Computed values

Calculations on rhombohedral BiAgNCl (R3m, #160) with rev-vdW-DF2 yield a conventional cell volume (hexagonal axes, 12 atoms) of 234.4 Å³.
Calculations on Dy3CdO2(BH4)2Br4F (P3) with r²SCAN+rVV10 yield a cell volume V (Z = 1) of 305.3 Å³.
Calculations on monoclinic PdSeS (P21, #4) with optB86b-vdW yield a volume of the conventional unit cell of 123.2 Å³ and a number of formula units Z of 2.
With DFT-r2SCAN, we obtain for La5B2N6 (C2/m) a volume of the unit cell of 404.8 Å³ and a number of atoms in the cell of 26.
Calculations on orthorhombic Ca3SbP (Pmma, #51) with r²SCAN+rVV10 yield a unit cell volume (Z = 2) of 292.8 Å³.
With PET-OMAD-S (machine-learned potential), we obtain for rock-salt zinc telluride a cell volume (8 atoms) of 181.4 Å³.
Calculations on orthorhombic SnIn7Ca (Fmm2, #42) with DFT-r2SCAN yield a volume of the unit cell of 956.5 Å³ and a number of formula units Z of 4.
Calculations on Pd7Pb (Fm-3m) with DFT (LDA) yield a unit-cell volume (32 atoms) of 481.1 Å³ and a volume per atom of 15.03 Å³.
Calculations on tetragonal CoRuLaB2 (I-4m2, #119) with DFT-r2SCAN yield a conventional cell volume (10 atoms) of 145.9 Å³ and a volume per atom of 14.59 Å³.
Calculations on tetragonal In2AuLa3 (P4/mmm, #123) with DFT-HSE06 yield a volume of the conventional unit cell (6 atoms) of 177.5 Å³.
With DFT-PBEsol, we obtain for Hf3TiN4 (Pm-3m) a cell volume V (8 atoms) of 87.27 Å³ and a volume per atom of 10.91 Å³.
With HSEsol, we obtain for Y-211 (Y211) a conventional cell volume (36 atoms) of 476.3 Å³ and a volume per atom of 13.23 Å³.
With DFT-PBE, we obtain for tetragonal NiLaSi (I41md, #109) a unit-cell volume (12 atoms) of 246.2 Å³.
Calculations on rhombohedral ZnBe3Ta2 (R-3m, #166) with r²SCAN+rVV10 yield a cell volume (hexagonal axes, 18 atoms) of 219.1 Å³.
With DFT-r2SCAN, we obtain for HfTaTi2O8 (C2/m) a unit cell volume (Z = 2) of 273.3 Å³.
With PET-OMat-S (machine-learned potential), we obtain for D022 GaMn3 (I4/mmm, #139) a unit-cell volume of 99.50 Å³, a number of atoms in the cell of 8 and a volume per atom of 12.44 Å³.